Calculations on defect chalcopyrite CdAl<sub>2</sub>Te<sub>4</sub> with r2SCAN and r2SCAN+rVV10 (remark: signs depend on the cell's orientation) yield a r41 (electronic contribution) of -3.22 pm/V, a r63 (electronic contribution) of -3.20 pm/V, a r51 (electronic contribution) of 0.72 pm/V and a r13 (electronic contribution) of 0.72 pm/V.
With r²SCAN, we obtain for BiTa<sub>7</sub>O<sub>19</sub> (space group P-6c2) (remark: signs depend on the cell's orientation) a r22 (electronic contribution) of 0.20 pm/V.
With r²SCAN, we obtain for NbN (space group I41md) (remark: signs depend on the cell's orientation) a r51 (electronic contribution) of -1.59 pm/V, a r13 (electronic contribution) of -1.42 pm/V and a r33 (electronic contribution) of -0.62 pm/V.
With r²SCAN, we obtain for Ag2BeGeSe4 (space group I-4) (remark: signs depend on the cell's orientation) a r41 (electronic contribution) of -4.13 pm/V, a r63 (electronic contribution) of -4.03 pm/V, a r13 (electronic contribution) of -2.89 pm/V and a r51 (electronic contribution) of -2.96 pm/V.
With r²SCAN, we obtain for ZnGaAsS (space group R3m) (remark: signs depend on the cell's orientation) a r33 (electronic contribution) of 2.92 pm/V, a r22 (electronic contribution) of -1.61 pm/V, a r51 (electronic contribution) of -0.93 pm/V and a r13 (electronic contribution) of -0.85 pm/V.
Calculations on germania (GeO<sub>2</sub>) (space group I-4m2) with r²SCAN (remark: signs depend on the cell's orientation) yield a r13 (electronic contribution) of 1.16 pm/V and a r51 (electronic contribution) of 1.17 pm/V.
Calculations on Ca<sub>5</sub>NbN<sub>5</sub> (space group Cm) with r²SCAN (remark: signs depend on the cell's orientation) yield a r33 (electronic contribution) of 3.92 pm/V, a r53 (electronic contribution) of 2.10 pm/V, a r13 (electronic contribution) of -1.74 pm/V, a r31 (electronic contribution) of 1.80 pm/V, a r51 (electronic contribution) of -1.57 pm/V and a r11 (electronic contribution) of 1.01 pm/V.
With r²SCAN, we obtain for zinc sulphide (ZnS) (space group P6<sub>3</sub>mc) (remark: signs depend on the cell's orientation) a r33 (electronic contribution) of -1.56 pm/V, a r13 (electronic contribution) of 0.76 pm/V and a r51 (electronic contribution) of 0.76 pm/V.
Calculations on MgTiIrGa (space group F-43m) with r²SCAN (remark: signs depend on the cell's orientation) yield a r41 (electronic contribution) of -0.24 pm/V.
With r²SCAN, we obtain for benitoite-type TlGe<sub>3</sub>TaO<sub>9</sub> (remark: signs depend on the cell's orientation) a r22 (electronic contribution) of -0.11 pm/V.
Calculations on boron oxyfluoride (BOF) (space group Cm) with r2SCAN and r2SCAN+rVV10 (remark: signs depend on the cell's orientation) yield a r42 (electronic contribution) of 0.73 pm/V, a r62 (electronic contribution) of 0.63 pm/V, a r31 (electronic contribution) of -0.38 pm/V, a r21 (electronic contribution) of 0.52 pm/V, a r23 (electronic contribution) of 0.62 pm/V and a r53 (electronic contribution) of -0.39 pm/V.
With r²SCAN, we obtain for BeCdSn2P4 (space group I-4) (remark: signs depend on the cell's orientation) a r41 (electronic contribution) of 2.14 pm/V, a r63 (electronic contribution) of 2.14 pm/V, a r51 (electronic contribution) of 0.83 pm/V and a r13 (electronic contribution) of 0.83 pm/V.
Calculations on CdGaAsS (space group R3m) with r²SCAN (remark: signs depend on the cell's orientation) yield a r33 (electronic contribution) of 3.44 pm/V, a r22 (electronic contribution) of -2.50 pm/V, a r51 (electronic contribution) of -1.51 pm/V and a r13 (electronic contribution) of -1.35 pm/V.
Calculations on Cd<sub>2</sub>ZnS<sub>3</sub> (space group Imm2) with r²SCAN (remark: signs depend on the cell's orientation) yield a r42 (electronic contribution) of 1.94 pm/V, a r51 (electronic contribution) of -1.73 pm/V, a r23 (electronic contribution) of 1.94 pm/V, a r13 (electronic contribution) of -1.75 pm/V and a r33 (electronic contribution) of 0.08 pm/V.
With r²SCAN, we obtain for LiScP2O7 (space group P21) (remark: signs depend on the cell's orientation) a r22 (electronic contribution) of 0.41 pm/V, a r32 (electronic contribution) of 0.18 pm/V, a r43 (electronic contribution) of 0.18 pm/V, a r61 (electronic contribution) of -0.41 pm/V, a r63 (electronic contribution) of -0.20 pm/V and a r52 (electronic contribution) of -0.21 pm/V.
With r²SCAN, we obtain for calcium hexafluoroarsenate (Ca(AsF<sub>6</sub>)<sub>2</sub>) (space group I-42d) (remark: signs depend on the cell's orientation) a r41 (electronic contribution) of -0.01 pm/V and a r63 (electronic contribution) of -0.01 pm/V.
With r²SCAN, we obtain for orthorhombic copper zinc silicon sulfide (remark: signs depend on the cell's orientation) a r33 (electronic contribution) of -0.77 pm/V, a r23 (electronic contribution) of -0.03 pm/V, a r51 (electronic contribution) of -0.23 pm/V, a r42 (electronic contribution) of -0.03 pm/V and a r13 (electronic contribution) of -0.24 pm/V.
With r2SCAN and r2SCAN+rVV10, we obtain for SrB<sub>2</sub>Se<sub>6</sub> (space group Cmc2<sub>1</sub>) (remark: signs depend on the cell's orientation) a r51 (electronic contribution) of 0.75 pm/V, a r23 (electronic contribution) of 0.26 pm/V, a r33 (electronic contribution) of 0.79 pm/V, a r42 (electronic contribution) of 0.29 pm/V and a r13 (electronic contribution) of 0.54 pm/V.
Calculations on zinc-blende cadmium sulphide (space group F-43m) with r²SCAN (remark: signs depend on the cell's orientation) yield a r41 (electronic contribution) of -2.17 pm/V.
With r2SCAN and r2SCAN+rVV10, we obtain for WMoSe4 (space group P-6m2) (remark: signs depend on the cell's orientation) a r22 (electronic contribution) of 0.17 pm/V.
With r²SCAN, we obtain for half-Heusler ZrPdSn (remark: signs depend on the cell's orientation) a r41 (electronic contribution) of 1.79 pm/V.
Calculations on Sr<sub>2</sub>SnS<sub>4</sub> (space group Ama2) with r2SCAN and r2SCAN+rVV10 (remark: signs depend on the cell's orientation) yield a r42 (electronic contribution) of 2.16 pm/V, a r23 (electronic contribution) of 2.32 pm/V, a r13 (electronic contribution) of -1.77 pm/V, a r33 (electronic contribution) of 0.94 pm/V and a r51 (electronic contribution) of -1.69 pm/V.
Calculations on Sr<sub>2</sub>ZnP<sub>2</sub> (space group Cmc2<sub>1</sub>) with r2SCAN and r2SCAN+rVV10 (remark: signs depend on the cell's orientation) yield a r13 (electronic contribution) of 0.03 pm/V, a r23 (electronic contribution) of -0.42 pm/V, a r42 (electronic contribution) of -0.40 pm/V, a r33 (electronic contribution) of 0.59 pm/V and a r51 (electronic contribution) of 0.03 pm/V.
Calculations on ε-VO(PO4) (space group Cc) with r²SCAN (remark: signs depend on the cell's orientation) yield a r33 (electronic contribution) of 3.89 pm/V, a r11 (electronic contribution) of 4.20 pm/V, a r51 (electronic contribution) of 1.09 pm/V, a r42 (electronic contribution) of 0.81 pm/V, a r31 (electronic contribution) of -0.66 pm/V and a r62 (electronic contribution) of 0.51 pm/V.
With r2SCAN and r2SCAN+rVV10, we obtain for Ba<sub>2</sub>GeS<sub>5</sub> (space group Cm) (remark: signs depend on the cell's orientation) a r33 (electronic contribution) of 3.83 pm/V, a r62 (electronic contribution) of 2.30 pm/V, a r21 (electronic contribution) of 2.20 pm/V, a r11 (electronic contribution) of 0.32 pm/V, a r13 (electronic contribution) of -0.07 pm/V and a r23 (electronic contribution) of -0.35 pm/V.
Calculations on Mo<sub>3</sub>Se<sub>2</sub>S<sub>4</sub> (space group P3m1) with r2SCAN and r2SCAN+rVV10 (remark: signs depend on the cell's orientation) yield a r33 (electronic contribution) of 1.17 pm/V, a r51 (electronic contribution) of -0.18 pm/V, a r13 (electronic contribution) of -0.07 pm/V and a r22 (electronic contribution) of -0.04 pm/V.
With r²SCAN, we obtain for Ca<sub>2</sub>ZnO<sub>3</sub> (space group Cmc2<sub>1</sub>) (remark: signs depend on the cell's orientation) a r33 (electronic contribution) of -1.33 pm/V, a r13 (electronic contribution) of -0.08 pm/V, a r51 (electronic contribution) of -0.08 pm/V, a r23 (electronic contribution) of -0.03 pm/V and a r42 (electronic contribution) of -0.03 pm/V.